r2SCAN+rVV10 predicts that Cd4ZnO5(001) (I4/m) has an E_surf of 0.96 J m⁻².
r2SCAN+rVV10 predicts that K2HfBr5Cl (I4mm) has a m_h (∥ ab) of 1.6 m0 and a hole effective mass along c of 1.2 m0.
r²SCAN gives Sr2PdZn6 (P-3m1) a second-order elastic constant C11 of 75.3 GPa, a second-order elastic constant C12 of 30.1 GPa, a second-order elastic constant C13 of 48.6 GPa, a second-order elastic constant C33 of 90.7 GPa, a second-order elastic constant C44 of 29.9 GPa and a second-order elastic constant C14 of 15.7 GPa.
a hydrogen-like model (on r2SCAN's band mass) gives an aluminum interstitial in Sc2In4O9 (P-3c1) (remark: a hydrogen-like estimate) a position of the defect's donor level below E_CBM of 0.02 eV and a deepest defect transition level, from the nearer of the VBM and CBM of 0.20 eV.